- BiGaCr2S6 in P21/m, #11, 300 K: r²SCAN κ_lat 6.4 W/(m K), phonon thermal conductivity of the isotopically pure crystal 6.5 W/(m K), lattice thermal conductivity at a crystallite size of 100 nm 4.4 W/(m K), phonon thermal diffusivity Dph 3.6 mm²/s, ρc_v 1.80 MJ/(m³ K), heat-capacity-weighted anharmonic linewidth (% of frequency) 0.88